crystal & space group & system & method & enthalpy of formation [eV/atom] & experimental value \\
\hline
Cu3 K3 S7 Th2 & Cmcm, No. 63 & - & DFT (r2SCAN) & -1.53 & - \\
Li2 Mo1 O6 Te1 & P21/c, No. 14 & - & r2SCAN0 & -1.88 & - \\
stibnite-type Bi2S3 & - & - & PET-MAD (a learned potential that was trained on r2SCAN), at its own relaxed structure and not DFT's & -0.43 & formation enthalpy = -143.1 kJ/mol, or -0.2966 eV/atom (bismuthinite) \\
In1 La1 Pd1 Pt1 & P63mc, No. 186 & - & DFT-PBEsol & -0.85 & - \\
lead-tin yellow type I (Pb2SnO4) & P42/mbc, No. 135 & - & DFT (r2SCAN) & -1.54 & - \\
YNi2B2C & I4/mmm & - & BLYP & -0.53 & - \\
F6 In1 Mn1 & R-3m, No. 166 & - & hybrid DFT (HSE06) & -2.21 & - \\
CaTlSbCl6 & P312 & - & DFT (r2SCAN) & -1.62 & - \\
Nb2NiSe6 & C2/m & - & r2SCAN+rVV10 & -0.79 & - \\
Ca2 In3 Ir2 Zn1 & Cm, No. 8 & - & DFT (r2SCAN) & -0.50 & - \\
Y2C electride & R-3m, No. 166 & geometry optimized at the r²SCAN+rVV10 level & RPA & -0.45 & - \\
Cu2 O2 Sr1 & I41/amd, No. 141 & - & HSE06+D3 & -1.45 & - \\
NbPdAs2 & Pnma & - & DFT (r2SCAN) & -0.58 & - \\
Ca1 Co4 Ga4 Sr1 & P2/c, No. 13 & superlattice, 2/2 stacking & r2SCAN+rVV10 & -0.14 & - \\
Hf1 Zr4 & I4/m, No. 87 & - & DFT (LDA) & 0.03 & - \\
LiSrCd4 & P6/mmm & - & DFT (r2SCAN) & -0.29 & - \\
Hg1 Zr5 & P4/mmm, No. 123 & - & MS-PBEl & -0.12 & - \\
Au2 Cs2 Hg1 & I4/mmm, No. 139 & - & DFT (r2SCAN) & -0.21 & - \\
Ga14 In1 Mg1 & Amm2, No. 38 & - & DFT (r2SCAN) & 0.10 & - \\
O22 Ti13 & P-1, No. 2 & - & r2SCAN+U & -3.19 & - \\
TiC & P63/mmc & - & BLYP & -0.62 & TiC (cubic face-centered, Fm-3m): formation enthalpy = -43.9 kcal/mol \\
K2Li3I5 & C2/m & - & r2SCAN+rVV10 & -1.49 & - \\
Al3InSb2Bi2 & Fmm2 & - & PET-OMat-S (machine-learned potential) & -0.02 & - \\
Au3 Sn2 Sr1 & C2/m, No. 12 & - & DFT (r2SCAN) & -0.47 & - \\
Fe1 Ge3 Sc3 & C2/m, No. 12 & - & DFT (r2SCAN) & -0.74 & - \\
Ag1 Cu4 In4 Pd3 & P3m1, No. 156 & - & DFT-PBEsol & -0.17 & - \\
O8 Pu1 Rb3 V2 & P-3m1, No. 164 & - & DFT (r2SCAN) & -2.71 & - \\
alpha-NaNH2 & - & - & DFT (r2SCAN) & -0.41 & formation enthalpy = -123.8 kJ/mol (298.15 K) \\
Se3 Zr1 & P21/m, No. 11 & - & optB86b-vdW & -1.10 & - \\
Hg2 Se2 Te1 Zn1 & I-4m2, No. 119 & - & PET-OMat-S (machine-learned potential) & -0.32 & - \\
Bi1 In2 Te1 & P-3m1, No. 164 & - & DFT (r2SCAN) & -0.23 & - \\
Cs1 Te4 & P21/c, No. 14 & - & HSEsol & -0.45 & - \\